perovskite GdRhO3
functional: DFT-r2SCAN
mean electron effective mass: 2.70 m_e